Simulation summary

- amorphous 78HfO$_{2}$-22La$_{2}$O$_{3}$ (mol%): r2SCAN+rVV10 (remark: a learned potential made the glass) electronic dielectric constant 4.23, static permittivity ε_s 22.8
- Co₃Mn₂Ta in Cmmm, no. 65: r2SCAN average Bader volume per Ta atom 13.4 Å³, average Bader volume per Mn atom 11.3 Å³, average Bader volume per Co atom 13.5 Å³
- Fe₆GeO₈ in Fm-3m, no. 225, at p = 6 GPa: PBEsol electronic density of states near the Fermi level (within about 0.4 eV) 0.817 states/eV per atom, spin polarisation of the electronic states near the Fermi level -96.68 %, maximum atom-resolved spin moment 1.915 μB
- Pb₄SSr₂Te₅ in C2/m, no. 12: HSE06 frequency of the lowest Γ-point optical mode (negative values denote imaginary frequencies) -27.26 cm-1